First-principles data

Within HSE06 + spin-orbit coupling, electron carriers in rhombohedral aluminium sulphide (Al2S3) [R-3c] is found to have an absolute Seebeck coefficient S(T = 300 K) at doping level N = 1e+18 cm⁻³ of -455 μV K⁻¹, an absolute Seebeck coefficient S(T = 300 K) at doping level N = 1e+19 cm⁻³ of -261 μV K⁻¹, an absolute Seebeck coefficient S(T = 300 K) at doping level N = 1e+20 cm⁻³ of -97 μV K⁻¹ and an absolute Seebeck coefficient S(T = 300 K) at doping level N = 1e+21 cm⁻³ of -36 μV K⁻¹.

Within HSE06 + spin-orbit coupling, holes in chalcopyrite CdSnAs2 [I-42d] is found to have an absolute Seebeck coefficient S(T = 300 K) at doping level N = 1e+18 cm⁻³ of 369 μV K⁻¹, an absolute Seebeck coefficient S(T = 300 K) at doping level N = 1e+19 cm⁻³ of 204 μV K⁻¹, an absolute Seebeck coefficient S(T = 300 K) at doping level N = 1e+20 cm⁻³ of 92 μV K⁻¹ and an absolute Seebeck coefficient S(T = 300 K) at doping level N = 1e+21 cm⁻³ of 38 μV K⁻¹.

Hole-type charge carriers in TiP-type HfAs was studied in r2SCAN + spin-orbit coupling (remark: The undoped crystal's own electrons and holes change the coefficient by 10 μV/K or more up to 10²¹ per cm³ at 300 K, up to 10²¹ at 600 K and up to 10²¹ at 900 K, and the second set's often at heavier doping and lower temperature too. Those values, of which some even have their sign reversed, hang on the overlap, and on giving electrons and holes the same relaxation time. r2SCAN can close a real gap. HSE06 gives these bands no gap), where its absolute Seebeck coefficient S(T = 300 K) at doping level N = 1e+18 cm⁻³ equals -18 μV K⁻¹, its absolute Seebeck coefficient S(T = 300 K) at doping level N = 1e+19 cm⁻³ equals -18 μV K⁻¹ and its absolute Seebeck coefficient S(T = 300 K) at doping level N = 1e+20 cm⁻³ equals -18 μV K⁻¹.

Within HSE06 + spin-orbit coupling, electron carriers in orthorhombic NiTaAs [Pnma] is found to have an absolute Seebeck coefficient S(T = 300 K) at doping level N = 1e+18 cm⁻³ of 33 μV K⁻¹, an absolute Seebeck coefficient S(T = 300 K) at doping level N = 1e+19 cm⁻³ of 27 μV K⁻¹, an absolute Seebeck coefficient S(T = 300 K) at doping level N = 1e+20 cm⁻³ of -31 μV K⁻¹ and an absolute Seebeck coefficient S(T = 300 K) at doping level N = 1e+21 cm⁻³ of -40 μV K⁻¹.

Hole-type charge carriers in hexagonal ZnMg8N6 [P63/mcm] was studied in HSE06 + spin-orbit coupling, where its absolute Seebeck coefficient S(T = 300 K) at doping level N = 1e+18 cm⁻³ equals 693 μV K⁻¹, its absolute Seebeck coefficient S(T = 300 K) at doping level N = 1e+19 cm⁻³ equals 494 μV K⁻¹, its absolute Seebeck coefficient S(T = 300 K) at doping level N = 1e+20 cm⁻³ equals 296 μV K⁻¹ and its absolute Seebeck coefficient S(T = 300 K) at doping level N = 1e+21 cm⁻³ equals 103 μV K⁻¹.

Within HSE06 + spin-orbit coupling, electron carriers in cubic iron diselenide (FeSe2) [Pa-3] is found to have an absolute Seebeck coefficient S(T = 300 K) at doping level N = 1e+18 cm⁻³ of -383 μV K⁻¹, an absolute Seebeck coefficient S(T = 300 K) at doping level N = 1e+19 cm⁻³ of -195 μV K⁻¹ and an absolute Seebeck coefficient S(T = 300 K) at doping level N = 1e+20 cm⁻³ of -60 μV K⁻¹.

Hole-type charge carriers in tetragonal SnMg2SiP4 [I-4] was studied in r2SCAN + spin-orbit coupling, where its absolute Seebeck coefficient S(T = 300 K) at doping level N = 1e+18 cm⁻³ equals 600 μV K⁻¹, its absolute Seebeck coefficient S(T = 300 K) at doping level N = 1e+19 cm⁻³ equals 405 μV K⁻¹, its absolute Seebeck coefficient S(T = 300 K) at doping level N = 1e+20 cm⁻³ equals 226 μV K⁻¹ and its absolute Seebeck coefficient S(T = 300 K) at doping level N = 1e+21 cm⁻³ equals 96 μV K⁻¹.

Electrons in CsNaTe [P4/nmm] was studied in HSE06 + spin-orbit coupling, where its absolute Seebeck coefficient S(T = 300 K) at doping level N = 1e+18 cm⁻³ equals -313 μV K⁻¹, its absolute Seebeck coefficient S(T = 300 K) at doping level N = 1e+19 cm⁻³ equals -132 μV K⁻¹ and its absolute Seebeck coefficient S(T = 300 K) at doping level N = 1e+20 cm⁻³ equals -32 μV K⁻¹.

Within r2SCAN + spin-orbit coupling, hole-type charge carriers in cubic silver orthoarsenate (Ag3AsO4) [P-43n] (remark: The undoped crystal's own electrons and holes change the coefficient by 10 μV/K or more up to 10²⁰ per cm³ at 300 K, up to 10²⁰ at 600 K and up to 10²¹ at 900 K, and the second set's often at heavier doping and lower temperature too. Those values, of which some even have their sign reversed, hang on the gap, and on giving electrons and holes the same relaxation time. r2SCAN usually makes a gap too narrow. HSE06 gives these bands a gap of 1.23 eV) is found to have an absolute Seebeck coefficient S(T = 300 K) at doping level N = 1e+18 cm⁻³ of -85 μV K⁻¹, an absolute Seebeck coefficient S(T = 300 K) at doping level N = 1e+19 cm⁻³ of 46 μV K⁻¹, an absolute Seebeck coefficient S(T = 300 K) at doping level N = 1e+20 cm⁻³ of 262 μV K⁻¹ and an absolute Seebeck coefficient S(T = 300 K) at doping level N = 1e+21 cm⁻³ of 111 μV K⁻¹.

Hole-type charge carriers in lüneburgite (Mg3[BPO4(OH)3]2·6H2O) was studied in HSE06 + spin-orbit coupling (remark: The holes are so heavy that they may hop rather than move in bands, which the calculation assumes), where its absolute Seebeck coefficient S(T = 300 K) at doping level N = 1e+18 cm⁻³ equals 747 μV K⁻¹, its absolute Seebeck coefficient S(T = 300 K) at doping level N = 1e+19 cm⁻³ equals 548 μV K⁻¹, its absolute Seebeck coefficient S(T = 300 K) at doping level N = 1e+20 cm⁻³ equals 351 μV K⁻¹ and its absolute Seebeck coefficient S(T = 300 K) at doping level N = 1e+21 cm⁻³ equals 158 μV K⁻¹.

Within r2SCAN + spin-orbit coupling, hole-type charge carriers in monoclinic In2Cu2Se3S [C2] (remark: The undoped crystal's own electrons and holes change the coefficient by 10 μV/K or more up to 10¹⁸ per cm³ at 300 K, up to 10¹⁹ at 600 K and up to 10²⁰ at 900 K, and the second set's often at heavier doping and lower temperature too. Those values, of which some even have their sign reversed, hang on the gap, and on giving electrons and holes the same relaxation time. r2SCAN usually makes a gap too narrow. HSE06 gives these bands a gap of 0.85 eV) is found to have an absolute Seebeck coefficient S(T = 300 K) at doping level N = 1e+18 cm⁻³ of 160 μV K⁻¹, an absolute Seebeck coefficient S(T = 300 K) at doping level N = 1e+19 cm⁻³ of 364 μV K⁻¹, an absolute Seebeck coefficient S(T = 300 K) at doping level N = 1e+20 cm⁻³ of 198 μV K⁻¹ and an absolute Seebeck coefficient S(T = 300 K) at doping level N = 1e+21 cm⁻³ of 72 μV K⁻¹.

Electron carriers in rhombohedral thallium(I) chlorate (TlClO3) [R3m] was studied in r2SCAN + spin-orbit coupling, where its absolute Seebeck coefficient S(T = 300 K) at doping level N = 1e+18 cm⁻³ equals -629 μV K⁻¹, its absolute Seebeck coefficient S(T = 300 K) at doping level N = 1e+19 cm⁻³ equals -432 μV K⁻¹, its absolute Seebeck coefficient S(T = 300 K) at doping level N = 1e+20 cm⁻³ equals -244 μV K⁻¹ and its absolute Seebeck coefficient S(T = 300 K) at doping level N = 1e+21 cm⁻³ equals -97 μV K⁻¹.

Electron carriers in monoclinic TiNaRbO3 [C2/c] was studied in HSE06 + spin-orbit coupling, where its absolute Seebeck coefficient S(T = 300 K) at doping level N = 1e+18 cm⁻³ equals -590 μV K⁻¹, its absolute Seebeck coefficient S(T = 300 K) at doping level N = 1e+19 cm⁻³ equals -393 μV K⁻¹, its absolute Seebeck coefficient S(T = 300 K) at doping level N = 1e+20 cm⁻³ equals -207 μV K⁻¹ and its absolute Seebeck coefficient S(T = 300 K) at doping level N = 1e+21 cm⁻³ equals -76 μV K⁻¹.

Within HSE06 + spin-orbit coupling, hole-type charge carriers in rock-salt tin(II) selenide [Fm-3m] is found to have an absolute Seebeck coefficient S(T = 300 K) at doping level N = 1e+18 cm⁻³ of 212 μV K⁻¹, an absolute Seebeck coefficient S(T = 300 K) at doping level N = 1e+19 cm⁻³ of 248 μV K⁻¹, an absolute Seebeck coefficient S(T = 300 K) at doping level N = 1e+20 cm⁻³ of 80 μV K⁻¹ and an absolute Seebeck coefficient S(T = 300 K) at doping level N = 1e+21 cm⁻³ of 43 μV K⁻¹.

Within r2SCAN + spin-orbit coupling, hole-type charge carriers in triclinic GaYBa2S5 [P-1] is found to have an absolute Seebeck coefficient S(T = 300 K) at doping level N = 1e+18 cm⁻³ of 515 μV K⁻¹, an absolute Seebeck coefficient S(T = 300 K) at doping level N = 1e+19 cm⁻³ of 319 μV K⁻¹, an absolute Seebeck coefficient S(T = 300 K) at doping level N = 1e+20 cm⁻³ of 144 μV K⁻¹ and an absolute Seebeck coefficient S(T = 300 K) at doping level N = 1e+21 cm⁻³ of 47 μV K⁻¹.

Within r2SCAN + spin-orbit coupling, electron carriers in hexagonal molybdenum(IV) telluride (MoTe2) [P-6m2] (remark: The undoped crystal's own electrons and holes change the coefficient by 10 μV/K or more up to 10¹⁹ per cm³ at 900 K, and the second set's often at heavier doping and lower temperature too. Those values hang on the gap, and on giving electrons and holes the same relaxation time. r2SCAN usually makes a gap too narrow. HSE06 gives these bands a gap of 1.17 eV) is found to have an absolute Seebeck coefficient S(T = 300 K) at doping level N = 1e+18 cm⁻³ of -598 μV K⁻¹, an absolute Seebeck coefficient S(T = 300 K) at doping level N = 1e+19 cm⁻³ of -401 μV K⁻¹, an absolute Seebeck coefficient S(T = 300 K) at doping level N = 1e+20 cm⁻³ of -214 μV K⁻¹ and an absolute Seebeck coefficient S(T = 300 K) at doping level N = 1e+21 cm⁻³ of -79 μV K⁻¹.

Holes in Ba4BiAsO [I4mm] was studied in r2SCAN + spin-orbit coupling (remark: The undoped crystal's own electrons and holes change the coefficient by 10 μV/K or more up to 10¹⁸ per cm³ at 600 K and up to 10¹⁹ at 900 K, and the second set's often at heavier doping and lower temperature too. Those values hang on the gap, and on giving electrons and holes the same relaxation time. r2SCAN usually makes a gap too narrow. HSE06 gives these bands a gap of 0.70 eV), where its absolute Seebeck coefficient S(T = 300 K) at doping level N = 1e+18 cm⁻³ equals 358 μV K⁻¹, its absolute Seebeck coefficient S(T = 300 K) at doping level N = 1e+19 cm⁻³ equals 176 μV K⁻¹, its absolute Seebeck coefficient S(T = 300 K) at doping level N = 1e+20 cm⁻³ equals 60 μV K⁻¹ and its absolute Seebeck coefficient S(T = 300 K) at doping level N = 1e+21 cm⁻³ equals 19 μV K⁻¹.

Electron carriers in trigonal CaSr2S3 [P-3m1] was studied in r2SCAN + spin-orbit coupling, where its absolute Seebeck coefficient S(T = 300 K) at doping level N = 1e+18 cm⁻³ equals -498 μV K⁻¹, its absolute Seebeck coefficient S(T = 300 K) at doping level N = 1e+19 cm⁻³ equals -303 μV K⁻¹, its absolute Seebeck coefficient S(T = 300 K) at doping level N = 1e+20 cm⁻³ equals -127 μV K⁻¹ and its absolute Seebeck coefficient S(T = 300 K) at doping level N = 1e+21 cm⁻³ equals -33 μV K⁻¹.

Within HSE06 + spin-orbit coupling, hole-type charge carriers in tetragonal VBO4 [I-4] is found to have an absolute Seebeck coefficient S(T = 300 K) at doping level N = 1e+18 cm⁻³ of 764 μV K⁻¹, an absolute Seebeck coefficient S(T = 300 K) at doping level N = 1e+19 cm⁻³ of 566 μV K⁻¹, an absolute Seebeck coefficient S(T = 300 K) at doping level N = 1e+20 cm⁻³ of 369 μV K⁻¹ and an absolute Seebeck coefficient S(T = 300 K) at doping level N = 1e+21 cm⁻³ of 189 μV K⁻¹.

Electron carriers in orthorhombic SnCuYSeS2 [Cmcm] was studied in HSE06 + spin-orbit coupling, where its absolute Seebeck coefficient S(T = 300 K) at doping level N = 1e+18 cm⁻³ equals -554 μV K⁻¹, its absolute Seebeck coefficient S(T = 300 K) at doping level N = 1e+19 cm⁻³ equals -357 μV K⁻¹, its absolute Seebeck coefficient S(T = 300 K) at doping level N = 1e+20 cm⁻³ equals -170 μV K⁻¹ and its absolute Seebeck coefficient S(T = 300 K) at doping level N = 1e+21 cm⁻³ equals -32 μV K⁻¹.

Within r2SCAN + spin-orbit coupling, electron carriers in orthorhombic Y3SbO7 [Cmcm] is found to have an absolute Seebeck coefficient S(T = 300 K) at doping level N = 1e+18 cm⁻³ of -423 μV K⁻¹, an absolute Seebeck coefficient S(T = 300 K) at doping level N = 1e+19 cm⁻³ of -231 μV K⁻¹, an absolute Seebeck coefficient S(T = 300 K) at doping level N = 1e+20 cm⁻³ of -79 μV K⁻¹ and an absolute Seebeck coefficient S(T = 300 K) at doping level N = 1e+21 cm⁻³ of -21 μV K⁻¹.

Hole-type charge carriers in orthorhombic TiSc2O5 [Cmcm] was studied in r2SCAN + spin-orbit coupling, where its absolute Seebeck coefficient S(T = 300 K) at doping level N = 1e+18 cm⁻³ equals 617 μV K⁻¹, its absolute Seebeck coefficient S(T = 300 K) at doping level N = 1e+19 cm⁻³ equals 420 μV K⁻¹, its absolute Seebeck coefficient S(T = 300 K) at doping level N = 1e+20 cm⁻³ equals 229 μV K⁻¹ and its absolute Seebeck coefficient S(T = 300 K) at doping level N = 1e+21 cm⁻³ equals 89 μV K⁻¹.

Within r2SCAN + spin-orbit coupling, electrons in Ca12Al14O33 [I-4] is found to have an absolute Seebeck coefficient S(T = 300 K) at doping level N = 1e+18 cm⁻³ of -413 μV K⁻¹, an absolute Seebeck coefficient S(T = 300 K) at doping level N = 1e+19 cm⁻³ of -222 μV K⁻¹ and an absolute Seebeck coefficient S(T = 300 K) at doping level N = 1e+20 cm⁻³ of -73 μV K⁻¹.

Within HSE06 + spin-orbit coupling, electron carriers in triclinic Ga2ZnTe3S [P1] is found to have an absolute Seebeck coefficient S(T = 300 K) at doping level N = 1e+18 cm⁻³ of -313 μV K⁻¹, an absolute Seebeck coefficient S(T = 300 K) at doping level N = 1e+19 cm⁻³ of -136 μV K⁻¹ and an absolute Seebeck coefficient S(T = 300 K) at doping level N = 1e+20 cm⁻³ of -60 μV K⁻¹.

Electrons in Hf2Ni2GaBi [I-42d] was studied in HSE06 + spin-orbit coupling, where its absolute Seebeck coefficient S(T = 300 K) at doping level N = 1e+18 cm⁻³ equals -447 μV K⁻¹, its absolute Seebeck coefficient S(T = 300 K) at doping level N = 1e+19 cm⁻³ equals -260 μV K⁻¹, its absolute Seebeck coefficient S(T = 300 K) at doping level N = 1e+20 cm⁻³ equals -130 μV K⁻¹ and its absolute Seebeck coefficient S(T = 300 K) at doping level N = 1e+21 cm⁻³ equals -35 μV K⁻¹.

Holes in Ba2HfO4 [I4/mmm] was studied in HSE06 + spin-orbit coupling, where its absolute Seebeck coefficient S(T = 300 K) at doping level N = 1e+18 cm⁻³ equals 681 μV K⁻¹, its absolute Seebeck coefficient S(T = 300 K) at doping level N = 1e+19 cm⁻³ equals 483 μV K⁻¹, its absolute Seebeck coefficient S(T = 300 K) at doping level N = 1e+20 cm⁻³ equals 288 μV K⁻¹ and its absolute Seebeck coefficient S(T = 300 K) at doping level N = 1e+21 cm⁻³ equals 116 μV K⁻¹.

Within HSE06 + spin-orbit coupling, electrons in BaLaGaS4 [P21/m] is found to have an absolute Seebeck coefficient S(T = 300 K) at doping level N = 1e+18 cm⁻³ of -427 μV K⁻¹, an absolute Seebeck coefficient S(T = 300 K) at doping level N = 1e+19 cm⁻³ of -234 μV K⁻¹ and an absolute Seebeck coefficient S(T = 300 K) at doping level N = 1e+20 cm⁻³ of -84 μV K⁻¹.

Electron carriers in rhombohedral SrCa6O17P4 [R-3m] was studied in r2SCAN + spin-orbit coupling, where its absolute Seebeck coefficient S(T = 300 K) at doping level N = 1e+18 cm⁻³ equals -430 μV K⁻¹, its absolute Seebeck coefficient S(T = 300 K) at doping level N = 1e+19 cm⁻³ equals -238 μV K⁻¹, its absolute Seebeck coefficient S(T = 300 K) at doping level N = 1e+20 cm⁻³ equals -83 μV K⁻¹ and its absolute Seebeck coefficient S(T = 300 K) at doping level N = 1e+21 cm⁻³ equals -17 μV K⁻¹.

Within r2SCAN + spin-orbit coupling, electrons in C8H6Br2HgN4 [P21/c] is found to have an absolute Seebeck coefficient S(T = 300 K) at doping level N = 1e+18 cm⁻³ of -677 μV K⁻¹, an absolute Seebeck coefficient S(T = 300 K) at doping level N = 1e+19 cm⁻³ of -478 μV K⁻¹, an absolute Seebeck coefficient S(T = 300 K) at doping level N = 1e+20 cm⁻³ of -279 μV K⁻¹ and an absolute Seebeck coefficient S(T = 300 K) at doping level N = 1e+21 cm⁻³ of -77 μV K⁻¹.

Within HSE06 + spin-orbit coupling, holes in Cu2SiS3 [Imm2] is found to have an absolute Seebeck coefficient S(T = 300 K) at doping level N = 1e+18 cm⁻³ of 586 μV K⁻¹, an absolute Seebeck coefficient S(T = 300 K) at doping level N = 1e+19 cm⁻³ of 388 μV K⁻¹, an absolute Seebeck coefficient S(T = 300 K) at doping level N = 1e+20 cm⁻³ of 190 μV K⁻¹ and an absolute Seebeck coefficient S(T = 300 K) at doping level N = 1e+21 cm⁻³ of 33 μV K⁻¹.

Within HSE06 + spin-orbit coupling, hole-type charge carriers in rhombohedral CeNa8Si6O18 [R-3m] (remark: The holes are so heavy that they may hop rather than move in bands, which the calculation assumes) is found to have an absolute Seebeck coefficient S(T = 300 K) at doping level N = 1e+18 cm⁻³ of 744 μV K⁻¹, an absolute Seebeck coefficient S(T = 300 K) at doping level N = 1e+19 cm⁻³ of 546 μV K⁻¹, an absolute Seebeck coefficient S(T = 300 K) at doping level N = 1e+20 cm⁻³ of 348 μV K⁻¹ and an absolute Seebeck coefficient S(T = 300 K) at doping level N = 1e+21 cm⁻³ of 155 μV K⁻¹.

Within r2SCAN + spin-orbit coupling, hole-type charge carriers in orthorhombic Sr3SeS2 [Immm] is found to have an absolute Seebeck coefficient S(T = 300 K) at doping level N = 1e+18 cm⁻³ of 503 μV K⁻¹, an absolute Seebeck coefficient S(T = 300 K) at doping level N = 1e+19 cm⁻³ of 311 μV K⁻¹, an absolute Seebeck coefficient S(T = 300 K) at doping level N = 1e+20 cm⁻³ of 147 μV K⁻¹ and an absolute Seebeck coefficient S(T = 300 K) at doping level N = 1e+21 cm⁻³ of 55 μV K⁻¹.